Pd1 S1 Sc3 (Cmcm, orthorhombic) by r²SCAN => worst-axis ρ0λ 51.3 ×10⁻¹⁶ Ω m²
Al3 Cr1 V12 (Pmmm, orthorhombic) by r²SCAN => worst-axis ρ0λ 25.2 ×10⁻¹⁶ Ω m², current spin polarisation P -28 %